ordered Mg0.25Cd0.75O (P-43m) / r²SCAN + spin-orbit coupling (remark: The undoped crystal's own electrons and holes change the coefficient by 10 μV/K or more up to 10¹⁸ per cm³ at 600 K and up to 10¹⁹ at 900 K, and the second set's often at heavier doping and lower temperature too. Those values, of which some even have their sign reversed, hang on the gap, and on giving electrons and holes the same relaxation time. r2SCAN usually makes a gap too narrow. HSE06 gives these bands a gap of 1.83 eV) / intrinsic thermopower at 600 K: -546 uV/K / intrinsic thermopower at 900 K: -350 uV/K
Hf3Ta4N7 (C2/m) / DFT-PBEsol / incompressibility: 305 GPa
MgZrNi2Sb2 (I-42d) / DFT-r2SCAN / strongest IR peak position: 230 cm^-1 / integrated molar absorption coefficient of the strongest IR band: 687 km/mol / infrared intensity sum: 1675 km/mol / wavenumber of the highest-lying longitudinal polar phonon: 267 cm^-1
Y3MgPd8 (R3m) / DFT-r2SCAN / perceptual lightness L*: 81 / CIE 1976 a* coordinate: -3 / CIELAB b* (+ yellow, − blue): 4 / CIELAB chroma: 5
IrPS (Pmn21) / PET-OMat-S+D3(BJ) (machine-learned potential) / wavenumber of the lowest-lying optical phonon at the Brillouin zone centre (negative if imaginary): 132.7 cm^-1 / average κ_L at room temperature: 73.21 W/m-K / orientation-averaged phonon thermal conductivity at room temperature for isotopically pure material: 75.23 W/m-K
stannite Cu2ZnSiTe4 (I-42m), Mg on Cu's site, in the growth that favours it most / r²SCAN+rVV10 with HSE06 band edges (remark: further charges may be stable) / defect formation energy at mid-gap: 0.93 eV
Ti3Nb3W2Al4 (I4/mmm) / DFT-HSE06 / incompressibility: 166 GPa
ordered Cs0.75Rb0.25F (Im-3m) / rev-vdW-DF2 / calculated energy band gap: 5.92 eV